Calculated properties

Compound	Symmetry	Functional	Result
SrCaAlTaO6	F-43m	r2SCAN meta-GGA	unit cell volume (Z = 4) 461.8 Å³
Ca2NiAu	Amm2	r2SCAN meta-GGA	unit cell volume 188.1 Å³; number of formula units Z 2